DFT results

Formula, Space group, Functional, Remark, Result
Co1 Fe4 Ni1 Pd2, "P4/mmm, no. 123", PBEsol, -, conventional cell volume 96.02 Å³; number of formula units Z 1; volume per atom 12.00 Å³
Bi1 F3 Sc2, "Cmcm, no. 63", r2SCAN+rVV10, -, conventional cell volume (Z = 4) 414.7 Å³
CsSb2F7, C2/c, r²SCAN, -, conventional cell volume (Z = 4) 732.4 Å³
Sc5Ge3, P63/mcm, MS2, -, conventional cell volume 317.9 Å³; number of atoms in the cell 16; volume per atom 19.87 Å³
Cl4 K1 Pd4 Se2, "P4̄2m, no. 111", r²SCAN, -, conventional cell volume 266.9 Å³; number of atoms in the cell 11
Li1 Po1 S1 Se1, "F222, no. 22", PBEsol, -, conventional cell volume (32 atoms) 736.5 Å³; volume per atom 23.01 Å³
CdO, P42/mnm, PBE, -, conventional cell volume 143.0 Å³; number of atoms in the cell 8
Cu1 Ga1 Mg1, "Pnma, no. 62", r2SCAN+rVV10, -, conventional cell volume (Z = 4) 187.8 Å³
Al1 Cd1 Mg1 Pt2, "I4̄m2, no. 119", optPBE-vdW, -, conventional cell volume 187.2 Å³; number of atoms in the cell 10; volume per atom 18.72 Å³
Ga2ZrO5, Cmcm, PBEsol, -, conventional cell volume 387.2 Å³; number of formula units Z 4
Bi1 O4 P1, "I4₁/a, no. 88", r²SCAN, -, conventional cell volume 282.2 Å³; number of atoms in the cell 24
O2 Si1, "I4₁/amd, no. 141", PET-OMAD-S (machine-learned potential), -, conventional cell volume (Z = 4) 103.5 Å³; volume per atom 8.626 Å³
Hf1 Mg2 O6 Ti1, "R3, no. 146", r²SCAN, -, conventional cell volume (hexagonal axes) 324.9 Å³; number of atoms in the cell 30
BaSr2Y2Cu2PtO10, Cm, r2SCAN+U, -, conventional cell volume 495.7 Å³; number of atoms in the cell 36
Ga4B3P7, R3, r²SCAN, -, "conventional cell volume (hexagonal axes, Z = 3) 676.5 Å³"
Ag2 Be1 Se1 Sn1 Te3, "P1, no. 1", PET-OMAD-S (machine-learned potential), -, conventional cell volume 223.6 Å³; number of atoms in the cell 8; volume per atom 27.95 Å³
Ca2 Lu2 O5, "R3m, no. 160", r²SCAN, -, "conventional cell volume (hexagonal axes, Z = 3) 372.6 Å³; volume per atom 13.80 Å³"
Ba2NbSnO6, Fm-3m, PBEsol, -, conventional cell volume 589.6 Å³; number of formula units Z 4
Heusler TiCu₂In, "Fm3̄m, no. 225", PBEsol, -, conventional cell volume (Z = 4) 234.4 Å³
In1 Pd4 Sb1 Sn2, "I4/mmm, no. 139", vdW-DF2, -, conventional cell volume (Z = 2) 382.6 Å³; volume per atom 23.91 Å³
Cr2 Nb1 Te6, "P3̄1m, no. 162", r2SCAN+rVV10, not the ground state, conventional cell volume 245.5 Å³; number of formula units Z 1
SnAs, P63/mmc, HSE06, -, conventional cell volume (Z = 2) 95.66 Å³; volume per atom 23.91 Å³
Ir2 Mo1, "I4₁/amd, no. 141", PBEsol, -, conventional cell volume 344.5 Å³; number of atoms in the cell 24
Hf1 O4 S2 Te2 Zr3, "P1, no. 1", MACE-MPA-0 (machine-learned potential), -, conventional cell volume 201.9 Å³; number of formula units Z 1; volume per atom 16.82 Å³
WMoSe4, C2/m, r2SCAN+D3(BJ), -, conventional cell volume 492.2 Å³; number of formula units Z 4
Br2 Cl1 Cs1 Pb1, "P4/mmm, no. 123", SevenNet-0+D3(BJ) (machine-learned potential), -, conventional cell volume (5 atoms) 200.0 Å³
Nb1 Re3, "P4₂/mmc, no. 131", PBEsol, -, conventional cell volume 122.6 Å³; number of atoms in the cell 8
Ni3 Sn1, "Pmmn, no. 59", MACE-MPA-0 (machine-learned potential), -, conventional cell volume (Z = 2) 103.5 Å³; volume per atom 12.93 Å³
Ca1 Sc2 Se6 Si1, "P1̄, no. 2", r2SCAN+rVV10, -, conventional cell volume (Z = 2) 527.8 Å³
TiVWGe6, P2, PBE, -, conventional cell volume 138.8 Å³; number of atoms in the cell 9
NaAg2CuI4, P-42m, r²SCAN, -, conventional cell volume 280.4 Å³; number of atoms in the cell 8; volume per atom 35.05 Å³
Bi1 Ge1 In1 Se4, "I4̄m2, no. 119", PBEsol, -, conventional cell volume 354.6 Å³; number of formula units Z 2; volume per atom 25.33 Å³